* tetragonal MgGa2GeN4 [I-42m]: DFT-r2SCAN ionisation energy of a hydrogen-like donor 35.4 meV, effective Bohr radius of a hydrogenic donor 21.7 Å, static permittivity ε_s in the screened Coulomb potential of a point charge 9.4